When interstitial H in akimotoite (MgSiO3) (R-3) is calculated with r2SCAN with HSE06 band edges, the luminescence band width at 300 K for capture of a hole by the defect with charge -1 is 1.20 eV.

We ran r2SCAN with HSE06 band edges on Al on Zn's site in YZnPO (R-3m) and found that its luminescence band width at 300 K for capture of a hole by the defect with charge 0 is 0.46 eV.

We ran r2SCAN+rVV10 with HSE06 band edges on Mn on Y's site in Y2Se3 (Fddd) (site 16g at 0.12 0.12 0.04) and found that its luminescence band width at 300 K for capture of an electron by the defect with charge 0 is 0.38 eV.

We ran DD-RSH-CAM on Fe on In's site in zinc-blende InP (F-43m) and found that its luminescence band width at 300 K for capture of an electron by the defect with charge 0 is 0.33 eV.